First-principles data

Calculations on antisite O on the Te sublattice in Ba2OTe (P4/nmm) with r2SCAN+rVV10 with HSE06 band edges yield a (+1/0) CTL above the VBM of 0.30 eV and a (+1/0) CTL below the CBM of 2.30 eV. Calculations on Sc3GaO (scandium gallium oxide) (P6_3/mmc) with DFT (r2SCAN) yield a volume dependence of the magnetic moment, ∂ln m/∂ln V of 2.30 and a bulk modulus under hydrostatic loading of 94.5 GPa. With DFT (r2SCAN), we obtain for InAl2F9 (indium aluminum fluoride) (P321) a single-axis rms displacement u_rms (In, 0 K) of 0.034 Å, a single-axis rms displacement u_rms (Al, 0 K) of 0.043 Å and a single-axis rms displacement u_rms (F, 0 K) of 0.062 Å. With DFT (r2SCAN), we obtain for Y2PdAgGa4 (Amm2) a K_0 of 97 GPa.